## ordered InAs0.5P0.5 (I-42d), temperature: 600
Boltzmann equation in r2SCAN results
average κL at 600 K (BTE, r2SCAN): 14.95 W m⁻¹ K⁻¹
lattice thermal conductivity along the least conductive direction at 600 K (BTE, r2SCAN): 14.94 W m⁻¹ K⁻¹
κph anisotropy ratio (max/min, 600 K, r2SCAN-BTE): 1.00
mean phonon Γ/ω at 600 K (r2SCAN BTE): 2.02 %
coherence fraction κC/(κP + κC) at 600 K from r2SCAN BTE calculations: 1.42 %